Computed values

Crystal & Space group & Case & Functional & Frequency below which phonons contribute 50% of κ$_L$ [cm^-1] & Frequency below which phonons contribute 90% of κ$_L$ [cm^-1] \\
\hline
double perovskite Sr$_2$YBiO$_6$ & - & at a temperature of 600 K & DFT (r2SCAN) & 52 & 143 \\
ordered TlTe$_{0.5}$S$_{1.5}$ & Pnma & at a temperature of 300 K & r2SCAN+rVV10 & 20 & 73 \\